Calculated properties

Compound	Space group	Theory	Compression modulus [GPa]
ZnGaSnBi3 intermetallic	Imm2	DFT (PBEsol)	40
Cd2Al intermetallic	Immm	WC	71
HfNb2B4 (hafnium niobium boride)	Immm	r2SCAN meta-GGA	268
RhGeTe4	C2/m	r2SCAN+rVV10	56
SrEuMnO4	I4mm	r2SCAN meta-GGA	146
Ho2In intermetallic	P63/mmc	r2SCAN meta-GGA	60
LiAgAlInS4	I-4	HSE06 hybrid DFT	51
Ba2HfOS3	Immm	r2SCAN meta-GGA	74
Ca3RhIn	Fmmm	r2SCAN meta-GGA	40
Y2O2Te	Fddd	r2SCAN meta-GGA	109
La2NiSn4 intermetallic	Amm2	r2SCAN meta-GGA	65
Hf2V3Co intermetallic	R-3m	r2SCAN meta-GGA	175
C12HNF10	C2	r2SCAN+rVV10	18
Mn3CoAl4 intermetallic	P4/mmm	r2SCAN meta-GGA	100
Ba2NbWN5 (barium niobium tungsten nitride)	Cmc21	r2SCAN meta-GGA	90
TiTe4 (titanium telluride)	P4/mcc	r2SCAN+rVV10	34